Simulation summary

Task: estimate the DFT (PBEsol) result for AuRhS2 (space group R-3m, rhombohedral).
Answer: lowest zone-center optical phonon frequency (negative if imaginary) 84.02 cm⁻¹

Q: What does DFT (r2SCAN) give for AgCu3Cl4 (space group I-42m, tetragonal)?
A: The n-type DOS effective mass is 0.28 m_0, the effective density of states for electrons at T = 300 K is 3.7e+18 cm⁻³, the spacing of the two lowest CBs is 2.88 eV, the effective mass of holes is 2.1 m_0, the hole density-of-states effective mass is 3.9 m_0 and the hole effective density of states (Nv) at 300 K is 2e+20 cm⁻³.

Task: estimate the DFT (r2SCAN) result for Ta2NiRh5 (space group Pbam).
Answer: Fermi-level density of states 0.64 per eV per atom

Q: What does DFT (r2SCAN) give for Ta3Mo5 (space group P2/m, monoclinic)?
A: The volume is 16.4 Å³/atom.

Q: What does DFT (r2SCAN) give for Ca2Au7Al3 (space group P2/m, monoclinic)?
A: The elastic stiffness constant C46 is -0.3 GPa.

Task: estimate the DFT (r2SCAN) result for BaPd5Al2 (space group Immm, orthorhombic).
Answer: small-sphere absorption in water over the 400–700 nm range 16 μm²/μm³ and small-sphere absorption in water over the 700–1350 nm range 5.7 μm²/μm³

Q: What does DFT (r2SCAN) give for HfNi2Zn (space group P4/mmm)?
A: The E_form is -0.33 eV atom⁻¹.

Q: What does AM05 give for Ta2MnIn (space group P4/mmm, tetragonal)?
A: The lowest zone-center optical phonon frequency (negative if imaginary) is 71.88 cm⁻¹.

Q: What does r²SCAN+rVV10 give for a free-standing 2D crystal of SnAt2?
A: The IP is 5.57 eV.

Q: What does r²SCAN+rVV10 give for the NbSe2–monolayer PbI2 interface?
A: The unrelaxed work of adhesion is 0.205 J m-2, the interfacial spacing is 3.536 angstrom, the work function Φ of the contact is 5.799 eV and the vacuum level (VL) shift due to the added sheet is -0.163 eV.

Q: What does r²SCAN+rVV10 give for Ba4Si2Te5Se3 (space group P1, triclinic)?
A: The shear modulus G is 14.5 GPa, the Young's modulus is 37.4 GPa, the Poisson's ratio σ is 0.29, the density ρ is 5.13 g cm⁻³, the inverse volume compressibility is 29.0 GPa and the A^U is 1.5.

Task: estimate the r²SCAN with HSE06 band edges result for the point defect V_{P} in chalcopyrite BeGeP2.
Answer: E_ZPL (electron capture, initial charge +1) 1.07 eV, reorganisation energy λ for electron capture by a centre of charge +1 0.23 eV, average phonon energy for electron capture in charge state +1 34 meV, Huang–Rhys factor (lower bound) for electron capture in the +1 charge state 6.8, classical barrier height Eb for radiationless electron capture at defect charge +1 0.78 eV and PL band maximum ħω_max for radiative capture of a CBM electron in charge state +1 0.85 eV

Q: What does DFT (r2SCAN) give for LaAlSn (space group P-6m2, hexagonal)?
A: The ε″ (interband, 3 eV) is 15 and the ε″ (interband, 5 eV) is 8.1.

Q: What does r²SCAN+rVV10 give for (C8H6O4)(C4H4N2) (space group P-1, triclinic)?
A: The computed energy band gap is 3.02 eV.

Task: estimate the r²SCAN + spin-orbit coupling result for mobile electrons in sodium triniobate (space group Ibam, orthorhombic).
Answer: thermopower S with 1e+18 carriers/cm³ at 600 K -680 uV/K, thermopower S with 1e+19 carriers/cm³ at 600 K -482 uV/K, thermopower S with 1e+20 carriers/cm³ at 600 K -285 uV/K and thermopower S with 1e+21 carriers/cm³ at 600 K -106 uV/K

Task: estimate the r²SCAN+U result for Fe4OF6 (space group P-1, triclinic).
Answer: n-type DOS effective mass 0.57 m_0, effective density of states for electrons at T = 300 K 1.1e+19 cm⁻³, separation between the lowest conduction band and the next one of the same spin 0.82 eV, hole density-of-states effective mass 31 m_0, hole effective density of states (Nv) at 300 K 4.4e+21 cm⁻³ and ΔE to next VB (same spin) 0.01 eV

Q: What does PET-OMat-S (machine-learned potential) give for TiMo2Si3C6 (space group P3m1, trigonal)?
A: The E_form is 0.12 eV atom⁻¹.

Task: estimate the DFT (r2SCAN) result for NdTbS3 (space group Pnma, orthorhombic).
Answer: BTE-calculated LTC along the a axis at 300 K using r2SCAN 2.49 W/m·K, κL along b at 300 K (r2SCAN, phonon BTE) 4.08 W/m·K, c-axis lattice thermal conductivity at 300 K from the Boltzmann transport equation with r2SCAN 1.82 W/m·K, MFP below which phonons contribute 50% of κ_lat at 300 K (r²SCAN, BTE) 24.8 nm, mean κ_lat at 300 K with no phonon–isotope scattering (r2SCAN phonon BTE) 2.81 W/m·K and four-phonon contribution to the total scattering rate of heat-carrying phonons at 300 K (BTE, r2SCAN) 4.3 %

Q: What does DFT (PBEsol) give for Zn2GeSi2O8 (space group C2/m)?
A: The E_form is -2.09 eV atom⁻¹.

Q: What does DFT (r2SCAN) give for ordered Mg7Ga0.5Al0.5 (space group Amm2, orthorhombic)?
A: The plasma frequency is 5.94 eV, the vF,rms is 8.96 ×10⁵ m/s, the λ × ρ0 is 13.1 ×10⁻¹⁶ Ω m², the min. plasma freq. is 5.87 eV, the largest principal value of ωp is 6.05 eV and the resistivity × MFP along the best axis is 13.1 ×10⁻¹⁶ Ω m².

Q: What does DFT (r2SCAN) give for Hf3Ni2Si3 (space group Cmcm)?
A: The reflectivity at 450 nm is 45 %, the reflectivity at 550 nm is 47 %, the reflectivity at 633 nm is 48 % and the reflectivity at 650 nm is 48 %.

Q: What does DFT (r2SCAN) give for Mg2ZnAl (space group Pmmm)?
A: The real part of the relative permittivity at 633 nm is -33 and the imaginary part of the dielectric function at 633 nm is 30.

Task: estimate the DFT (PBEsol) result for AgSn4 (space group I4/mmm, tetragonal).
Answer: lowest zone-center optical phonon frequency (negative if imaginary) 23.47 cm⁻¹

Q: What does DFT (r2SCAN) give for Cu2SiSe2S (space group Cmc2_1, orthorhombic)?
A: The convex hull distance ΔE_hull is 32 meV per atom, the cohesive energy is 3.81 eV atom⁻¹ and the density ρ is 4.90 g cm⁻³.